[r²SCAN+rVV10] ZnSnSb0.75P1.25 (No. 122), statistically disordered mixed crystal: mean Zn–Sb NN distance = 2.61 Å, mean Zn–P NN distance = 2.39 Å, mean Sn–Sb NN distance = 2.77 Å, mean Sn–P NN distance = 2.55 Å
[r²SCAN+SOC] AlTaS4 (P2/m) (remark: The undoped crystal's own electrons and holes change the coefficient by 10 μV/K or more up to 10¹⁸ per cm³ at 300 K, up to 10²⁰ at 600 K and up to 10²⁰ at 900 K, and the second set's often at heavier doping and lower temperature too. Those values, of which some even have their sign reversed, hang on the gap, and on giving electrons and holes the same relaxation time. r2SCAN usually makes a gap too narrow. HSE06 gives these bands a gap of 0.55 eV): intrinsic thermopower along the most conductive direction at 300 K = -456 μV K⁻¹, intrinsic thermopower along the most conductive direction at 600 K = -298 μV K⁻¹, intrinsic thermopower along the most conductive direction at 900 K = -221 μV K⁻¹, undoped Seebeck coefficient along the second-best conducting direction at 300 K = 297 μV K⁻¹, undoped Seebeck coefficient along the second-best conducting direction at 600 K = 201 μV K⁻¹, undoped Seebeck coefficient along the second-best conducting direction at 900 K = 164 μV K⁻¹
[DFT (r2SCAN)] dysprosium cobalt carbide (DyCoC2) (No. 38): elastic constant C11 = 240 GPa, elastic constant C12 = 83.6 GPa, elastic constant C13 = 103 GPa, elastic constant C22 = 415 GPa, elastic constant C23 = 179 GPa, elastic constant C33 = 346 GPa
[r²SCAN+rVV10] PdTa2Se4S2 (No. 12): shear modulus = 23.2 GPa, E-modulus = 59.2 GPa, Poisson's ratio σ = 0.28, D_calc = 7.37 g/cm³, bulk modulus under hydrostatic loading = 34.4 GPa, elastic anisotropy index Aᵁ = 4.3